First-principles data

Q: What does r2SCAN meta-GGA give for HfIn6Sc5 (Immm)?
A: The electrons per atom (filled shells, Sc 3d) is 1.9, the band centre from the Fermi level (filled shells, Sc 3d) is -1.48 eV, the electrons per atom (filled shells, Hf 5d) is 3.1, the band centre from the Fermi level (filled shells, Hf 5d) is -1.89 eV, the electrons per atom (filled shells, In 5s) is 1.1 and the band centre from the Fermi level (filled shells, In 5s) is -6.03 eV.